- La5Zn2Sn (I4/mcm, #140): r²SCAN convex hull distance ΔE_hull 11 meV/atom, cohesive energy of the solid 3.67 eV atom⁻¹, electronic DOS g(EF) 0.73 per eV per atom, bare electronic specific heat coefficient γ 13.84 mJ/(mol K²), volumetric mass density 6.33 g/cm3, ΔHf (incl. SOC) -0.450 eV atom⁻¹
- NaCu2CoF6 (P1, #1): r2SCAN+U convex hull distance ΔE_hull 85 meV/atom, electronic DOS g(EF) 0.27 per eV per atom, bare electronic specific heat coefficient γ 6.3 mJ/(mol K²), volumetric mass density 4.43 g/cm3